Calculated properties

- Ti2MoPd (P4/mmm): HISS volume 15.5 Å3/atom
- LiSr2Ge3 (Fddd): r2SCAN volume 25.0 Å3/atom
- Ba2GaSnP (P2_1/m): r2SCAN+rVV10 volume 34.4 Å3/atom
- K3Cu2RhF9 (C2/m): r2SCAN+U volume 13.7 Å3/atom
- LiCuAl2S4 (I-4): r2SCAN volume 18.9 Å3/atom
- Bi3Sb (R3m): r2SCAN+rVV10 volume 34.3 Å3/atom
- La4Re6O19 (I23): r2SCAN volume 12.8 Å3/atom
- B3 aluminium phosphide: HSE06 volume 20.6 Å3/atom
- K2NaNpSe4 (P2/m): r2SCAN+rVV10 volume 28.9 Å3/atom
- La6IrAg5 (Cmmm): r2SCAN volume 26.8 Å3/atom
- Zn3Al13 (Amm2): r2SCAN volume 15.7 Å3/atom
- Co2NiSi (P4/mmm): r2SCAN volume 10.7 Å3/atom